DFT results

Compound	Space group	Method	Result
Cu2Ag	P-3m1	PBEsol+D3	unit-cell volume 76.68 Å³; number of atoms in the cell 6
Pb3GeSn8S8Te2Se2	Cm	PBEsol	unit-cell volume 1268 Å³; number of atoms in the cell 48; volume per atom 26.41 Å³
GaAlNAs	P3m1	PBE	unit-cell volume 68.46 Å³; number of formula units Z 1
NaFeSn2F11	C2/m	PBE+U	unit-cell volume 438.9 Å³; number of atoms in the cell 30
CdIn2S4	Fmm2	PBEsol	unit-cell volume (Z = 4) 695.4 Å³
CsNa2Au3Sb2	R-3m	HSE06	unit-cell volume (hexagonal axes) 701.3 Å³; number of atoms in the cell 24
BaMgAg2	R-3m	r2SCAN	unit-cell volume (hexagonal axes, 12 atoms) 343.6 Å³
Ti2ZnC	P63/mmc	r2SCAN	unit-cell volume 109.5 Å³; number of atoms in the cell 8
MgCdS2	I-42d	r2SCAN	unit-cell volume 383.2 Å³; number of formula units Z 4
Pd5As3	P4/ncc	r2SCAN+rVV10	unit-cell volume (32 atoms) 503.7 Å³
Al2B6N5P3	P3m1	PBEsol	unit-cell volume (16 atoms) 148.0 Å³
CoCu5Al4	C2/m	PET-OMat-S (machine-learned potential)	unit-cell volume 270.8 Å³; number of formula units Z 2